Computed values

Ag3AsO4 in P-43n / DFT-PBE / unit cell volume: 243.2 Å³ / number of atoms in the cell: 16
MgCdTe2 in P3m1 / DFT (LDA) / unit cell volume: 131.3 Å³ / number of formula units Z: 1